According to r²SCAN, HoAsO4 (I41/amd) has an average on-site force constant of Ho of 242 N/m, an average on-site force constant of As of 809 N/m and an average on-site force constant of O of 274 N/m.

At the r²SCAN level, zincblende cobalt mononitride shows an average on-site force constant of Co of 246 N/m and an average on-site force constant of N of 233 N/m.

At the r²SCAN+rVV10 level, C$_{2}$H$_{7}$GdO$_{8}$S (P-1, no. 2) shows an average on-site force constant of Gd of 220 N/m, an average on-site force constant of H of 247 N/m, an average on-site force constant of C of 871 N/m, an average on-site force constant of O of 427 N/m and an average on-site force constant of S of 1231 N/m.

At the r²SCAN+rVV10 level, MgCd4Se5 (I-4) shows an average on-site force constant of Mg of 98 N/m, an average on-site force constant of Cd of 90 N/m and an average on-site force constant of Se of 118 N/m.

At the r²SCAN level, NaTlO2 (R-3m) shows an average on-site force constant of Na of 51 N/m, an average on-site force constant of Tl of 208 N/m and an average on-site force constant of O of 114 N/m.

At the r²SCAN level, K$_{2}$GdF$_{5}$ (Pnma, no. 62) shows an average on-site force constant of K of 48 N/m, an average on-site force constant of Gd of 282 N/m and an average on-site force constant of F of 80 N/m.

According to r²SCAN, full-Heusler Fe$_{2}$TiSi has an average on-site force constant of Fe of 257 N/m, an average on-site force constant of Ti of 272 N/m and an average on-site force constant of Si of 203 N/m.

At the r²SCAN+U level, 2H-CuFeO2 (P63/mmc) shows an average on-site force constant of Cu of 170 N/m, an average on-site force constant of Fe of 225 N/m and an average on-site force constant of O of 217 N/m.

At the r²SCAN level, SrNiOS (P4/nmm, no. 129) shows an average on-site force constant of Sr of 96 N/m, an average on-site force constant of Ni of 138 N/m, an average on-site force constant of O of 101 N/m and an average on-site force constant of S of 123 N/m.

According to r²SCAN, LaAsO$_{3}$ (P2$_{1}$/m, no. 11) has an average on-site force constant of La of 145 N/m, an average on-site force constant of As of 461 N/m and an average on-site force constant of O of 190 N/m.

According to r²SCAN, Ti$_{5}$Si$_{4}$ (Pnma, no. 62) has an average on-site force constant of Ti of 187 N/m and an average on-site force constant of Si of 190 N/m.

According to r²SCAN+rVV10, CsDyS$_{2}$ (P6$_{3}$/mmc, no. 194) has an average on-site force constant of Cs of 41 N/m, an average on-site force constant of Dy of 133 N/m and an average on-site force constant of S of 95 N/m.

According to r²SCAN+rVV10, Ba4GeP4 (P-43n) has an average on-site force constant of Ba of 61 N/m, an average on-site force constant of Ge of 179 N/m and an average on-site force constant of P of 86 N/m.

At the r²SCAN level, Na3BeAlSi2O8 (P21212) shows an average on-site force constant of Na of 64 N/m, an average on-site force constant of Be of 250 N/m, an average on-site force constant of Al of 475 N/m, an average on-site force constant of Si of 762 N/m and an average on-site force constant of O of 326 N/m.

At the r²SCAN level, cesium hexafluoroantimonate (CsSbF$_{6}$) (R-3, no. 148) shows an average on-site force constant of Cs of 30 N/m, an average on-site force constant of Sb of 825 N/m and an average on-site force constant of F of 155 N/m.

According to r²SCAN+rVV10, HgZnTe$_{2}$ (Pmn2$_{1}$, no. 31) has an average on-site force constant of Hg of 68 N/m, an average on-site force constant of Zn of 79 N/m and an average on-site force constant of Te of 112 N/m.

At the r²SCAN+rVV10 level, Ba(NH$_{3}$)$_{2}$Br$_{2}$ (R-3m, no. 166) shows an average on-site force constant of Ba of 62 N/m, an average on-site force constant of N of 768 N/m, an average on-site force constant of H of 268 N/m and an average on-site force constant of Br of 40 N/m.

At the r²SCAN level, D019 MoIr$_{3}$ shows an average on-site force constant of Mo of 260 N/m and an average on-site force constant of Ir of 270 N/m.

According to r²SCAN+U, BaCoNb2O8 (P-1) has an average on-site force constant of Ba of 69 N/m, an average on-site force constant of Co of 530 N/m, an average on-site force constant of Nb of 588 N/m and an average on-site force constant of O of 228 N/m.

According to r²SCAN, MgTi2O5 (C2/c) has an average on-site force constant of Mg of 164 N/m, an average on-site force constant of Ti of 369 N/m and an average on-site force constant of O of 217 N/m.

According to r²SCAN+rVV10, arsenic selenide (As$_{2}$Se$_{3}$) (C2/m, no. 12) has an average on-site force constant of As of 107 N/m and an average on-site force constant of Se of 93 N/m.

At the r²SCAN+rVV10 level, Cs$_{2}$IrOCl$_{5}$ (Cmcm, no. 63) shows an average on-site force constant of Cs of 31 N/m, an average on-site force constant of Ir of 487 N/m, an average on-site force constant of O of 226 N/m and an average on-site force constant of Cl of 87 N/m.

According to r²SCAN, silver hexacyanocobaltate (Ag$_{3}$Co(CN)$_{6}$) (P-31m, no. 162) has an average on-site force constant of Ag of 132 N/m, an average on-site force constant of Co of 609 N/m, an average on-site force constant of C of 758 N/m and an average on-site force constant of N of 689 N/m.

At the r²SCAN+U level, GdFeO3 (Pnma) shows an average on-site force constant of Gd of 206 N/m, an average on-site force constant of Fe of 248 N/m and an average on-site force constant of O of 171 N/m.

According to r²SCAN+rVV10, Ba4PdP2 (I-42d) has an average on-site force constant of Ba of 55 N/m, an average on-site force constant of Pd of 26 N/m and an average on-site force constant of P of 61 N/m.

At the r²SCAN+rVV10 level, KGe$_{3}$As$_{3}$ (Pnma, no. 62) shows an average on-site force constant of K of 25 N/m, an average on-site force constant of Ge of 156 N/m and an average on-site force constant of As of 142 N/m.

At the r²SCAN+rVV10 level, HfSnSe$_{4}$ (C2/m, no. 12) shows an average on-site force constant of Hf of 124 N/m, an average on-site force constant of Sn of 132 N/m and an average on-site force constant of Se of 104 N/m.

At the r²SCAN+rVV10 level, Sr$_{2}$Bi (I4/mmm, no. 139) shows an average on-site force constant of Sr of 48 N/m and an average on-site force constant of Bi of 53 N/m.

At the r²SCAN level, RuOF (P4$_{2}$/m, no. 84) shows an average on-site force constant of Ru of 443 N/m, an average on-site force constant of O of 291 N/m and an average on-site force constant of F of 125 N/m.

According to r²SCAN, lithium dysprosium tetraphosphate (LiDyP$_{4}$O$_{12}$) (C2/c, no. 15) has an average on-site force constant of Li of 67 N/m, an average on-site force constant of Dy of 215 N/m, an average on-site force constant of P of 1046 N/m and an average on-site force constant of O of 396 N/m.

At the r²SCAN level, orthorhombic magnesium silicon nitride (Pna2$_{1}$, no. 33) shows an average on-site force constant of Mg of 182 N/m, an average on-site force constant of Si of 556 N/m and an average on-site force constant of N of 371 N/m.

At the r²SCAN level, Cd$_{4}$Be$_{3}$Si$_{3}$O$_{12}$Se (P-43n, no. 218) shows an average on-site force constant of Cd of 138 N/m, an average on-site force constant of Be of 252 N/m, an average on-site force constant of Si of 743 N/m, an average on-site force constant of O of 323 N/m and an average on-site force constant of Se of 130 N/m.